Calculated properties

[r2SCAN+D4] Cd1 Cs2 Se8 Sn3 (space group P2_12_12_1, No. 19): unit cell volume = 1918 Å³, number of formula units Z = 4
[GFN1-xTB (tight binding)] Al2 In4 P5 Sb1 (space group Cm, No. 8): unit cell volume (24 atoms) = 601.3 Å³, volume per atom = 25.06 Å³